1. AlZnSbTe in P2221: r²SCAN+rVV10 volume of the unit cell 229.8 Å³, number of formula units Z 2
2. Pd8Zr3Hf in Immm: PBEsol volume of the unit cell (24 atoms) 400.3 Å³, volume per atom 16.68 Å³
3. GaLi2 in Cmcm: PBEsol volume of the unit cell (Z = 4) 183.8 Å³
4. TiZr4C5 in I4/mmm: r2SCAN volume of the unit cell 251.1 Å³, number of atoms in the cell 20
5. Sn2Rh3IrTi2 in C222: r2SCAN volume of the unit cell (16 atoms) 249.1 Å³
6. ReCs2Br6 in Fm-3m: r2SCAN volume of the unit cell (36 atoms) 1276 Å³
7. Mg2Hg3Zn2S7 in R3m: HSE06 volume of the unit cell (hexagonal axes) 977.3 Å³, number of formula units Z 3
8. CdI2-type SiS2: vdW-DF-cx volume of the unit cell (Z = 1) 54.01 Å³, volume per atom 18.00 Å³
9. rutile SnO2 in P42/mnm: MACE-MPA-0 (machine-learned potential) volume of the unit cell 75.20 Å³, number of atoms in the cell 6, volume per atom 12.53 Å³
10. AgFeKF6 in C2: r2SCAN volume of the unit cell 300.0 Å³, number of atoms in the cell 18, volume per atom 16.67 Å³
11. dolomite-type TmCrB2O6: PBE volume of the unit cell (hexagonal axes) 305.4 Å³, number of formula units Z 3
12. Bi4Mg2CaSrCs4 in Ama2: SevenNet-0 (machine-learned potential) (remark: doubtful: it relaxed to a cell whose proportions differ from the given one's by over 8%) volume of the unit cell 2137 Å³, number of atoms in the cell 48
13. AlPd2Ti2P in R3m: PET-OMat-S (machine-learned potential) volume of the unit cell (hexagonal axes, 18 atoms) 309.7 Å³
14. AgTi2(AsO4)3 in R-3c: r2SCAN volume of the unit cell (hexagonal axes) 1541 Å³, number of formula units Z 6
15. VNi2 in Cmcm: MACE-MPA-0 (machine-learned potential) volume of the unit cell (Z = 4) 139.2 Å³, volume per atom 11.60 Å³
16. TiZr2HfO8 in P-4m2: MACE-MPA-0+D3(BJ) (machine-learned potential) volume of the unit cell 132.6 Å³, number of formula units Z 1
17. ZrRb2Se3 in Cmcm: PBE volume of the unit cell (24 atoms) 861.1 Å³
18. Zn3GeTe5 in P1: r²SCAN+rVV10 volume of the unit cell (9 atoms) 265.1 Å³, volume per atom 29.46 Å³
19. InFe2Nb2 in P4/mbm: r2SCAN volume of the unit cell (10 atoms) 152.6 Å³, volume per atom 15.26 Å³
20. Zn2Na2CS in P4mm: SevenNet-l3i5 (machine-learned potential) volume of the unit cell (Z = 1) 106.4 Å³
21. PtRh2Ru in I4/mmm: MACE-MPA-0 (machine-learned potential) volume of the unit cell 115.0 Å³, number of atoms in the cell 8
22. Y3C2 in R-3m: PBEsol volume of the unit cell (hexagonal axes, 15 atoms) 309.4 Å³
23. Ni9AuSi2 in P4/mmm: r2SCAN volume of the unit cell 132.6 Å³, number of atoms in the cell 12, volume per atom 11.05 Å³
24. fcc Rh: PBEsol volume of the unit cell 54.33 Å³, number of atoms in the cell 4